an optimally tuned hybrid (PBE-based) predicts that GeK$_3$Te$_3$ (C2/c, No. 15) has a tuned short-range exact-exchange mixing parameter of 36.4 % and a position variance ⟨r²⟩ − ⟨r⟩² of the tuning Wannier function of 2.97 Å².
an optimally tuned hybrid (PBE-based) predicts that AgHg2AlTe4 (I-42m) has a tuned short-range exact-exchange mixing parameter of 30.7 % and a position variance ⟨r²⟩ − ⟨r⟩² of the tuning Wannier function of 4.24 Å².